* Nb4Ca3KO12 (space group #204): DFT (r2SCAN) ΔR between polarizations at 633 nm 0 points, a* − b* 60